AgBiCr2O8 in I-4, V_O, Wyckoff position 8g (0.12, 0.24, 0.42), in equilibrium with the host's decomposition products / r2SCAN with HSE06 band edges (remark: further charges may be stable; By its imaginary polar vibration the perfect crystal would distort at 0 K, and these numbers are for the undistorted form) / formation energy with Fermi level at valence band top (charge +2) -2.33 eV / formation energy with Fermi level at valence band top (charge +1) -0.70 eV
BiZn2VO6 in P-1, Vac_V, defect formation energy minimized over growth conditions / r2SCAN with HSE06 band edges / formation energy with Fermi level at valence band top (charge -5) 17.11 eV
BiB2O4F in P3_2, O_i, defect formation energy minimized over growth conditions / r2SCAN with HSE06 band edges / formation energy with Fermi level at valence band top (charge +2) 0.77 eV / formation energy with Fermi level at valence band top (charge +1) 1.46 eV / formation energy with Fermi level at valence band top (charge -1) 6.03 eV
CaAlO(BO3) in Ccc2, Li_Ca, defect formation energy minimized over growth conditions / r2SCAN with HSE06 band edges (remark: further charges may be stable) / formation energy with Fermi level at valence band top (charge +1) 2.28 eV / formation energy with Fermi level at valence band top (charge 0) 2.27 eV / formation energy with Fermi level at valence band top (charge -1) 4.47 eV